## V8C7 (space group P4_332), dilute limit of O doping
DFT-r2SCAN results
E_sol(O_C): -2.42 eV
C-site substitutional solution enthalpy of O at solute saturation: 1.19 eV
volume change per O atom substituting for C: 0.1 Å3